Simulation summary

[r²SCAN] lithium copper plutonium oxide (LiCuPu2O8) (Cmmm): total spin moment per formula unit = 0.00 μB
[r²SCAN] lead samarium zirconium oxide (PbSm2ZrO7) (Imma) (remark: 4f moments left out): total spin moment per formula unit = 0.00 μB
[r2SCAN+rVV10] lithium gallate (Pmc21): total spin moment per formula unit = 0.00 μB
[r²SCAN] lanthanum palladium antimonide (LaPdSb) (P63mc): total spin moment per formula unit = 0.00 μB